First-principles data

r²SCAN gives Ir (iridium) (T/K = 300) a third-order force as a percentage of the second-order force for classical thermal displacements of 15, a percentage contribution of four-phonon processes to the scattering of heat-carrying phonons of 37 and a tunnelling contribution as a percentage of thermal conductivity of 0.00. r²SCAN gives tetragonal Cu3AsS4 (T/K = 300) a third-order force as a percentage of the second-order force for classical thermal displacements of 24, a percentage contribution of four-phonon processes to the scattering of heat-carrying phonons of 13 and a tunnelling contribution as a percentage of thermal conductivity of 4. r²SCAN gives pyrite-type MgSe2 in Pa-3 (at 600 K) a third-order force as a percentage of the second-order force for classical thermal displacements of 28, a percentage contribution of four-phonon processes to the scattering of heat-carrying phonons of 17 and a tunnelling contribution as a percentage of thermal conductivity of 7. r²SCAN gives Ca5In2P6 in Pbam (at 600 K) a third-order force as a percentage of the second-order force for classical thermal displacements of 27, a percentage contribution of four-phonon processes to the scattering of heat-carrying phonons of 11 and a tunnelling contribution as a percentage of thermal conductivity of 20. r²SCAN predicts that Ba4YbRu3O12 in Cm (T/K = 300) has a third-order force as a percentage of the second-order force for classical thermal displacements of 17, a percentage contribution of four-phonon processes to the scattering of heat-carrying phonons of 11 and a tunnelling contribution as a percentage of thermal conductivity of 17. r²SCAN gives monoclinic lanthanum scandium borate in C2/c (T/K = 600) a third-order force as a percentage of the second-order force for classical thermal displacements of 19, a percentage contribution of four-phonon processes to the scattering of heat-carrying phonons of 29 and a tunnelling contribution as a percentage of thermal conductivity of 50. r2SCAN+rVV10 gives SnBSe3 in P1 (T/K = 600) a third-order force as a percentage of the second-order force for classical thermal displacements of 24, a percentage contribution of four-phonon processes to the scattering of heat-carrying phonons of 16 and a tunnelling contribution as a percentage of thermal conductivity of 24. r2SCAN+rVV10 gives CsNdS2 in R-3m (T/K = 300) a third-order force as a percentage of the second-order force for classical thermal displacements of 22, a percentage contribution of four-phonon processes to the scattering of heat-carrying phonons of 11 and a tunnelling contribution as a percentage of thermal conductivity of 2. r2SCAN+rVV10 gives Y2Ti2O5Te2 in I4/mmm (T/K = 300) a third-order force as a percentage of the second-order force for classical thermal displacements of 18, a percentage contribution of four-phonon processes to the scattering of heat-carrying phonons of 5 and a tunnelling contribution as a percentage of thermal conductivity of 4. r2SCAN+rVV10 predicts that Ga2AlTe3 in C2/m (T/K = 600) has a third-order force as a percentage of the second-order force for classical thermal displacements of 26, a percentage contribution of four-phonon processes to the scattering of heat-carrying phonons of 15 and a tunnelling contribution as a percentage of thermal conductivity of 3. r2SCAN+U predicts that CoPtF6 in R-3 (T/K = 600) has a third-order force as a percentage of the second-order force for classical thermal displacements of 24, a percentage contribution of four-phonon processes to the scattering of heat-carrying phonons of 16 and a tunnelling contribution as a percentage of thermal conductivity of 10. r2SCAN+rVV10 gives Cd2Zn2TeSe3 in C2 (T/K = 300) a third-order force as a percentage of the second-order force for classical thermal displacements of 23, a percentage contribution of four-phonon processes to the scattering of heat-carrying phonons of 18 and a tunnelling contribution as a percentage of thermal conductivity of 2. r²SCAN gives Na5GeP3 in P2_1/c (T/K = 300) a third-order force as a percentage of the second-order force for classical thermal displacements of 24, a percentage contribution of four-phonon processes to the scattering of heat-carrying phonons of 20 and a tunnelling contribution as a percentage of thermal conductivity of 47. r²SCAN gives BaY2Si2O7F2 in P-1 (T/K = 600) a third-order force as a percentage of the second-order force for classical thermal displacements of 20, a percentage contribution of four-phonon processes to the scattering of heat-carrying phonons of 12 and a tunnelling contribution as a percentage of thermal conductivity of 32. r2SCAN+rVV10 predicts that V3MoS8 in Cm (T/K = 300) has a third-order force as a percentage of the second-order force for classical thermal displacements of 13, a percentage contribution of four-phonon processes to the scattering of heat-carrying phonons of 3 and a tunnelling contribution as a percentage of thermal conductivity of 1. r2SCAN+U gives MgInVO4 in P4_122 (T/K = 600) a third-order force as a percentage of the second-order force for classical thermal displacements of 24, a percentage contribution of four-phonon processes to the scattering of heat-carrying phonons of 5 and a tunnelling contribution as a percentage of thermal conductivity of 10. r²SCAN predicts that Zn2PN3 in Cmc21 (at 300 K) has a third-order force as a percentage of the second-order force for classical thermal displacements of 13, a percentage contribution of four-phonon processes to the scattering of heat-carrying phonons of 5 and a tunnelling contribution as a percentage of thermal conductivity of 1. r²SCAN predicts that YMgCrS4 in Imma (T/K = 600) has a third-order force as a percentage of the second-order force for classical thermal displacements of 26, a percentage contribution of four-phonon processes to the scattering of heat-carrying phonons of 14 and a tunnelling contribution as a percentage of thermal conductivity of 8. r²SCAN gives Ba2CuO2Se in P4/mmm (at 600 K) a third-order force as a percentage of the second-order force for classical thermal displacements of 26, a percentage contribution of four-phonon processes to the scattering of heat-carrying phonons of 14 and a tunnelling contribution as a percentage of thermal conductivity of 7. r²SCAN gives BaPd(PO4)2 in C2/m (T/K = 300) a third-order force as a percentage of the second-order force for classical thermal displacements of 14. r2SCAN+U gives Sr2Cr3O8 in P-1 (T/K = 300) a third-order force as a percentage of the second-order force for classical thermal displacements of 15, a percentage contribution of four-phonon processes to the scattering of heat-carrying phonons of 4 and a tunnelling contribution as a percentage of thermal conductivity of 4. r2SCAN+U predicts that MnHfSnO6 in P4_2nm (T/K = 600) has a third-order force as a percentage of the second-order force for classical thermal displacements of 19, a percentage contribution of four-phonon processes to the scattering of heat-carrying phonons of 7 and a tunnelling contribution as a percentage of thermal conductivity of 9. r²SCAN gives Be2PN3 in Cmc2_1 (T/K = 300) a third-order force as a percentage of the second-order force for classical thermal displacements of 11, a percentage contribution of four-phonon processes to the scattering of heat-carrying phonons of 3 and a tunnelling contribution as a percentage of thermal conductivity of 0.00. r2SCAN+rVV10 predicts that alpha-lanthanum sulfide (T/K = 600) has a third-order force as a percentage of the second-order force for classical thermal displacements of 22, a percentage contribution of four-phonon processes to the scattering of heat-carrying phonons of 8 and a tunnelling contribution as a percentage of thermal conductivity of 17. r2SCAN+rVV10 predicts that Ba2YGaTe5 in Cmc21 (at 300 K) has a third-order force as a percentage of the second-order force for classical thermal displacements of 22, a percentage contribution of four-phonon processes to the scattering of heat-carrying phonons of 8 and a tunnelling contribution as a percentage of thermal conductivity of 8. r2SCAN+rVV10 predicts that USb2O6 in C2/m (T/K = 600) has a third-order force as a percentage of the second-order force for classical thermal displacements of 22, a percentage contribution of four-phonon processes to the scattering of heat-carrying phonons of 15 and a tunnelling contribution as a percentage of thermal conductivity of 18. r2SCAN+U gives ErMnO3 in Pnma (at 600 K) a third-order force as a percentage of the second-order force for classical thermal displacements of 21, a percentage contribution of four-phonon processes to the scattering of heat-carrying phonons of 14 and a tunnelling contribution as a percentage of thermal conductivity of 23. r²SCAN predicts that SmZrF7 in P2_1 (T/K = 300) has a third-order force as a percentage of the second-order force for classical thermal displacements of 19, a percentage contribution of four-phonon processes to the scattering of heat-carrying phonons of 36 and a tunnelling contribution as a percentage of thermal conductivity of 52. r2SCAN+U gives La2CoCrO6 in R-3 (T/K = 300) a third-order force as a percentage of the second-order force for classical thermal displacements of 14, a percentage contribution of four-phonon processes to the scattering of heat-carrying phonons of 14 and a tunnelling contribution as a percentage of thermal conductivity of 10. r2SCAN+rVV10 gives SrMg2BiSb in P3m1 (T/K = 300) a third-order force as a percentage of the second-order force for classical thermal displacements of 20, a percentage contribution of four-phonon processes to the scattering of heat-carrying phonons of 10 and a tunnelling contribution as a percentage of thermal conductivity of 1. r2SCAN+U predicts that hexagonal elpasolite Cs2NaCrF6 (T/K = 300) has a third-order force as a percentage of the second-order force for classical thermal displacements of 22, a percentage contribution of four-phonon processes to the scattering of heat-carrying phonons of 13 and a tunnelling contribution as a percentage of thermal conductivity of 16. r²SCAN predicts that MgTiF6 (magnesium hexafluorotitanate) in R-3 (T/K = 300) has a third-order force as a percentage of the second-order force for classical thermal displacements of 18, a percentage contribution of four-phonon processes to the scattering of heat-carrying phonons of 21 and a tunnelling contribution as a percentage of thermal conductivity of 11.